Simulation summary

With DFT-r2SCAN, we obtain for monoclinic Ba2EuO6Pa (P21/c) an EFG Vzz (Ba) of -8.12 ×10²¹ V/m², a Ba quadrupolar asymmetry parameter ηQ of 0.17, a Ba quadrupolar coupling magnitude of 46.3 MHz and a highest Ba NQR frequency of 23.3 MHz.
With DD-RSH-CAM, we obtain for Se on Zn's site in Zn5SeS4 (I-4m2) (site 4e at 0 0 0.2) a charge-state transition level (+2/+1) referenced to the VBM of 0.66 eV, a charge-state transition level (+2/+1) under the CBM of 3.05 eV, a charge-state transition level (+1/0) referenced to the VBM of 1.05 eV, a charge-state transition level (+1/0) under the CBM of 2.66 eV, a charge-state transition level (0/-1) referenced to the VBM of 2.49 eV and a charge-state transition level (0/-1) under the CBM of 1.21 eV.